Q: What does HSE give for the Sn$_\text{Hf}$-Ti$_\text{Hf}$ complex in monoclinic HfO$_2$?
A: The association energy ((Sn$_\text{Hf}$-Ti$_\text{Hf}$)$^{•}$ formed from Sn$_\text{Hf}^{×}$ + Ti$_\text{Hf}^{•}$, energy cost of separating the pair) is 0.08 eV, the association energy ((Sn$_\text{Hf}$-Ti$_\text{Hf}$)$^{×}$ formed from Sn$_\text{Hf}^{×}$ + Ti$_\text{Hf}^{×}$, energy cost of separating the pair) is 0.04 eV, the association energy ((Sn$_\text{Hf}$-Ti$_\text{Hf}$)′ formed from Sn$_\text{Hf}^{×}$ + Ti$_\text{Hf}$′, energy cost of separating the pair) is 0.05 eV and the association energy ((Sn$_\text{Hf}$-Ti$_\text{Hf}$)′′′ formed from Sn$_\text{Hf}$′′ + Ti$_\text{Hf}$′, energy cost of separating the pair) is -0.15 eV.

Q: What does HSE give for Y on Al's site next to interstitial O in alpha-Al2O3 in R-3c (remark: Y_Al–O_i(-2) is lower with its parts further apart)?
A: The association energy ((Y$_\text{Al}$-O$_\text{i}$)′′ formed from Y$_\text{Al}^{×}$ + O$_\text{i}$′′, energy cost of separating the pair) is 0.87 eV.

Q: What does r²SCAN give for the C$_\text{N}$-V$_\text{Ga}$ complex in hexagonal GaN (remark: C_N–v_Ga(+2) can rearrange into a lower defect; C_N–v_Ga can rearrange into a lower defect)?
A: The association energy ((C$_\text{N}$-V$_\text{Ga}$)$^{••}$ formed from C$_\text{N}^{•}$ + V$_\text{Ga}^{•}$, energy cost of separating the pair) is 4.26 eV.

Q: What does HSE give for Li on Ga's site next to S on O's site in beta-Ga2O3 in C2/m (remark: Li_Ga–S_O(+4) has rearranged away from the named sites)?
A: The association energy (E$_F$ at midgap, energy cost of separating the pair) is 2.30 eV.

Task: estimate the HSE result for the Ca$_\text{Y}$-F$_\text{O}$ complex in cubic Y$_2$O$_3$ in Ia$\bar{3}$, No. 206.
Answer: association energy (E$_F$ at midgap, energy cost of separating the pair) 0.54 eV and association energy (neutral defects, energy cost of separating the pair) 5.02 eV

Task: estimate the r²SCAN result for the Al$_\text{Ti}$-F$_\text{O}$ complex in anatase TiO$_2$.
Answer: association energy ((Al$_\text{Ti}$-F$_\text{O}$)$^{•}$ formed from Al$_\text{Ti}^{×}$ + F$_\text{O}^{•}$, energy cost of separating the pair) 0.11 eV and association energy ((Al$_\text{Ti}$-F$_\text{O}$)$^{×}$ formed from Al$_\text{Ti}$′ + F$_\text{O}^{•}$, energy cost of separating the pair) 0.23 eV

Task: estimate the HSE result for the As$_\text{Si}$-Ga$_\text{Si}$ complex in Si-I.
Answer: association energy ((As$_\text{Si}$-Ga$_\text{Si}$)$^{×}$ formed from As$_\text{Si}^{•}$ + Ga$_\text{Si}$′, energy cost of separating the pair) 0.74 eV

Task: estimate the HSE result for the P$_\text{In}$-V$_\text{In}$ complex in cubic InP in F$\bar{4}$3m, No. 216 (remark: P_In–v_In(+1) can rearrange into a lower defect; P_In–v_In can rearrange into a lower defect; v_In(0) can rearrange into a lower defect; the host may rearrange around v_In(0); v_In can rearrange into a lower defect).
Answer: association energy (E$_F$ at the VBM, energy cost of separating the pair) 0.47 eV

Q: What does HSE give for the F$_\text{O}$-N$_\text{O}$ complex in monoclinic ZrO$_2$?
A: The association energy (E$_F$ at midgap, energy cost of separating the pair) is 0.31 eV, the association energy (E$_F$ at the CBM, energy cost of separating the pair) is 0.19 eV and the association energy (neutral defects, energy cost of separating the pair) is 3.86 eV.

Task: estimate the HSE result for the Al$_\text{Si}$-Ga$_\text{Si}$ complex in α-quartz SiO$_2$ (remark: the host may rearrange around Al_Si–Ga_Si(+1)).
Answer: association energy ((Al$_\text{Si}$-Ga$_\text{Si}$)$^{•}$ formed from Al$_\text{Si}^{•}$ + Ga$_\text{Si}^{×}$, energy cost of separating the pair) 0.75 eV

Q: What does HSE give for the Ga$_\text{Mg}$-H$_\text{i}$ complex in rock-salt MgO?
A: The association energy (E$_F$ at the VBM, energy cost of separating the pair) is -0.34 eV, the association energy (E$_F$ at midgap, energy cost of separating the pair) is -0.34 eV, the association energy (E$_F$ at the CBM, energy cost of separating the pair) is 0.03 eV and the association energy (neutral defects, energy cost of separating the pair) is 2.87 eV.

Q: What does HSE give for a vacancy of B next to a vacancy of N in BN in F-43m (remark: v_N can rearrange into a lower defect)?
A: The association energy ((V$_\text{B}$-V$_\text{N}$)$^{••}$ formed from V$_\text{B}^{×}$ + V$_\text{N}^{••}$, energy cost of separating the pair) is 3.13 eV, the association energy ((V$_\text{B}$-V$_\text{N}$)$^{•}$ formed from V$_\text{B}^{×}$ + V$_\text{N}^{•}$, energy cost of separating the pair) is 2.61 eV, the association energy ((V$_\text{B}$-V$_\text{N}$)$^{×}$ formed from V$_\text{B}$′ + V$_\text{N}^{•}$, energy cost of separating the pair) is 3.03 eV and the association energy ((V$_\text{B}$-V$_\text{N}$)′ formed from V$_\text{B}$′′ + V$_\text{N}^{•}$, energy cost of separating the pair) is 3.47 eV.